strontium zinc zirconium sulfide (Sr2ZnZrS5) in Cmc21
functional: r2SCAN shifted to the HSE06 gap
refractive index at 589 nm (along a): 2.76
refractive index at 589 nm (along b): 2.69
refractive index at 589 nm (along c): 2.59